Simulation summary

1. tetragonal CoTaW6 (space group P4/mmm): SevenNet-0 (machine-learned potential) heat of formation -0.07 eV per atom
2. tetragonal Cu3SiSr (space group P4/nmm): r2SCAN meta-GGA shear modulus G 30.7 GPa, elastic modulus 81.9 GPa, Poisson's ratio 0.33, density 5.81 g/cc, bulk modulus (K) 81.5 GPa, elastic anisotropy (universal index) 1.6
3. Ru2ZnGe (space group Fm-3m): r2SCAN meta-GGA site-projected magnetic moment of Ru 0.19 μ_B
4. Sc5Sb4S (space group I4/m), (001) surface: r²SCAN+rVV10 work function φ 3.99 eV
5. rhombohedral O4Pa2S (space group R-3m): r2SCAN meta-GGA electron occupation of the 3p subshell per sulfur atom 4.5, barycentre of the filled part of the S 3p band referenced to the valence band edge Ev -1.49 eV
6. P63mc ZnO(10-10) on Pmn21 Ag3PS4(110): r²SCAN+rVV10 with HSE06 band edges valence-band edge of the film above that of the substrate -1.12 eV, conduction-band edge of the film above that of the substrate -0.893 eV
7. orthorhombic GeRhTi (space group Pnma): r2SCAN meta-GGA average atomic basin volume of titanium from Bader analysis 10.5 Å³, average atomic basin volume of rhodium from Bader analysis 18.3 Å³, average atomic basin volume of germanium from Bader analysis 16.4 Å³
8. tetragonal CsKNa2Te2 (space group P4mm): r²SCAN+rVV10 shifted to the HSE06 gap ordinary refractive index at 589 nm 2.18, index of refraction along c at a wavelength of 589 nm 2.20
9. tetragonal H6NO4P (space group I-42d), hole-type charge carriers: r²SCAN + spin-orbit coupling (remark: The holes are so heavy that they may hop rather than move in bands, which the calculation assumes) Seebeck coefficient S at T = 600 K and doping concentration 1e+18 cm⁻³ 864 μV K⁻¹, Seebeck coefficient S at T = 600 K and doping concentration 1e+19 cm⁻³ 666 μV K⁻¹, Seebeck coefficient S at T = 600 K and doping concentration 1e+20 cm⁻³ 467 μV K⁻¹, Seebeck coefficient S at T = 600 K and doping concentration 1e+21 cm⁻³ 268 μV K⁻¹
10. tetragonal BeMgTe4Zn2 (space group P-42m): r²SCAN+D3(BJ)-ATM me* 0.19 mₑ
11. hexagonal AuInZr (space group P6_3/mmc): rSCAN (remark: doubtful: it includes the strain energy of another functional's geometry) total-energy difference E − E_F-43m 100.0 meV per atom
12. Hf2GeC (space group P63/mmc): r2SCAN meta-GGA electron occupation of the 5d subshell per hafnium atom 3.0, electron occupation of the 4s subshell per germanium atom 1.4, normalized first moment of the occupied Ge 4s projected density of states about EF -8.86 eV, electron occupation of the 4p subshell per germanium atom 2.8, normalized first moment of the occupied Ge 4p projected density of states about EF -3.05 eV, electron occupation of the 2p subshell per carbon atom 3.3